Calculated properties

crystal	space group	functional	calculated band gap [eV]
K₂ThSnS₄	P2/m, no. 10	HSE06	1.91
CsNaHfBr₆	P3̄1c, no. 163	HSE06	4.72
K₂ZnNiO₄	P2/c, no. 13	HSE06	2.34
SnTa₂O₆	P4, no. 75	HSE06	3.20